First-principles data

Mg2CdO3 [Immm] by BLYP => unit cell volume 137.7 Å³, number of atoms in the cell 12, volume per atom 11.47 Å³
half-Heusler MgAuSn [F-43m] by PET-OMAD-S (machine-learned potential) => volume of the conventional unit cell (Z = 4) 263.6 Å³
elpasolite F6NaNiRb2 by DFT-PBEsol => cell volume 579.7 Å³, number of formula units Z 4
tetragonal HfMn4P2 [P42/mnm, No. 136] by DFT-r2SCAN => unit cell volume (14 atoms) 180.3 Å³
monoclinic Ga2HgSe3 [C2/m, No. 12] by DFT-r2SCAN => unit cell volume 652.3 Å³, number of formula units Z 4
monoclinic MgO6RuSr2 [C2/m, No. 12] by DFT-r2SCAN => unit-cell volume 242.2 Å³, number of atoms in the cell 20
rhombohedral FrLuSe2 [R-3m, No. 166] by PBEsol+SOC => unit cell volume (hexagonal axes, Z = 3) 369.3 Å³
orthorhombic CsCuLa2S3Te [Cmcm, No. 63] by r2SCAN+rVV10 => unit cell volume 940.8 Å³, number of formula units Z 4
hexagonal SZr2 [P63/mmc, No. 194] by DFT (LDA) => conventional cell volume (Z = 2) 115.9 Å³
trigonal Mo2S3Se [P3m1, No. 156] by HSE06+D3 => volume of the unit cell (6 atoms) 102.9 Å³
rhombohedral Mn6STe5 [R32, No. 155] by DFT-HSE06 (remark: not the ground state; doubtful: it relaxed to a cell whose proportions differ from the given one's by over 8%) => unit cell volume (hexagonal axes, Z = 3) 881.5 Å³
orthorhombic Ag2Li2S4Ti [Aem2, No. 39] by DFT-PBEsol => unit-cell volume (Z = 4) 737.6 Å³